Calculated properties

Li4NbO4 (P2/c), wavelength: 633, thickness: 10
functional: DFT-r2SCAN
CIE a*: 18
CIELAB yellow-blue coordinate b*: -9
metric chroma (C*): 20
integrated solar absorptance A_sol of an optically flat surface: 71 %
luminous transmittance in daylight (10 nm film): 95 %
width of the photon-energy range with indefinite permittivity: 0.27 eV

Ca3InO4 (Pm-3m), wavelength: 633, thickness: 10
functional: DFT-PBEsol
CIE a*: -5
CIELAB yellow-blue coordinate b*: -19
metric chroma (C*): 19
integrated solar absorptance A_sol of an optically flat surface: 66 %
luminous transmittance in daylight (10 nm film): 95 %
width of the photon-energy range with indefinite permittivity: 0.00 eV